Computed values

We ran r2SCAN+D4 on Ge2TeSe (space group Pmc21) and found that its magnetic moment is 0.00 μB per formula unit.

When LiCu4Br5 (space group Imm2) is calculated with r2SCAN, the magnetic moment is 0.00 μB per formula unit.